First-principles data

| Compound | Symmetry | System | Theory | Remark | Result |
|---|---|---|---|---|---|
| monoclinic AsCuO4 | C2/m | - | hybrid DFT (HSE06) | - | calculated single-layer band gap 2.46 eV |
| hexagonal MoRu7 | P-6m2 | - | DFT (r2SCAN) | - | D_calc 12.15 g cm⁻³; E_hull (compound itself excluded from the hull) -11 meV atom⁻¹; E_coh per atom 6.25 eV per atom; DOS at the Fermi level 0.75 per eV per atom |
| orthorhombic C4CrTa2Y | Cmcm | - | DFT (r2SCAN) | - | shear modulus G 124 GPa; modulus of elasticity 317 GPa; ν 0.28; D_calc 9.45 g cm⁻³; bulk modulus B 235 GPa; AU 0.57 |
| orthorhombic Al3Ti2Zn | Cmmm | - | DFT (r2SCAN) | - | bare Drude plasma energy 3.97 eV; unscreened plasma energy (minimum over polarisation directions) 3.53 eV; first (lowest) plasmon energy 16.28 eV; quasi-static Q_LSPR (−ε1/ε2) at 633 nm 0.08; absorptance averaged over the solar spectrum in the opaque limit 44 %; T_lum (film thickness 10 nm) 24 % |
| tetragonal Li5PS | P4/mmm | - | SOGGA | - | lowest Γ-point phonon frequency excluding acoustic modes (imaginary reported as negative) 171.3 cm-1; one-third of the trace of the high-frequency dielectric tensor 5.938; isotropically averaged refractive index n(λ → ∞) 2.437; extraordinary minus ordinary refractive index -0.008 |
| cubic N8TaTi7 | Fm-3m | dilute O_N defect | DFT (r2SCAN) | with a chemical potential of -2.33 eV for the replaced atom | ΔH_sol (elemental solute reference) -4.04 eV |
| InGeNbO6 | P42nm | - | DFT (r2SCAN) | signs depend on the cell's orientation | e15 component of the piezoelectric stress tensor 0.58 C m⁻²; e31 component of the piezoelectric stress tensor 0.52 C m⁻²; e33 component of the piezoelectric stress tensor 0.49 C m⁻² |
| cubic InTi3 | Pm-3n | - | DFT (LDA) | - | formation energy -0.21 eV per atom |